Ba3SiO5 (tribarium silicate) in #215 by r²SCAN -> unit-cell volume 165.3 Å³, number of atoms in the cell 9, volume per atom 18.36 Å³
trigonal lithium metaniobate by r²SCAN -> unit-cell volume (hexagonal axes) 317.4 Å³, number of formula units Z 6, volume per atom 10.58 Å³
PdCs2Cl5 in #123 by r2SCAN+rVV10 -> unit-cell volume 255.3 Å³, number of atoms in the cell 8
Zr2TaFe8Al in R3m by r²SCAN -> unit-cell volume (hexagonal axes, Z = 3) 501.5 Å³
Ru3ZrN4 in #65 by GGA-PBEsol -> unit-cell volume (16 atoms) 160.3 Å³
GeCl2 (germanous chloride) in #62 by rev-vdW-DF2 -> unit-cell volume (Z = 4) 354.8 Å³
MoZn3N4 in #121 by HSE -> unit-cell volume 194.4 Å³, number of formula units Z 2
In4P2AsSb in P3m1 by vdW-DF2 -> unit-cell volume 258.1 Å³, number of formula units Z 1, volume per atom 32.27 Å³